First-principles data

[DFT (r2SCAN)] CaPd3Ga2 (P6/mmm): permittivity at 633 nm (ε1) = -12, permittivity at 633 nm (ε2) = 16